{"formula": "tetragonal Co1 Fe1 Ga2 Mo2 Re2", "sg": "P-4m2", "xc": "PBEsol+DMFT", "electronic specific heat coefficient Cel/T [mJ/(mol K²)]": 20.560}
{"formula": "orthorhombic Ag1 Co1 Ir1 Ni1", "sg": "Pmm2", "case": "+1% uniaxial deformation along [010], cell otherwise fixed", "xc": "PBEsol+DMFT", "electronic specific heat coefficient Cel/T [mJ/(mol K²)]": 67.12}
{"formula": "tetragonal Ni1 Ru1 Si2 Sr2", "sg": "P-4m2", "xc": "PBEsol+DMFT", "electronic specific heat coefficient Cel/T [mJ/(mol K²)]": 7.380}
{"formula": "tetragonal In1 Lu2 Ni2", "sg": "P4/mbm", "xc": "PBEsol+DMFT", "electronic specific heat coefficient Cel/T [mJ/(mol K²)]": 6.820}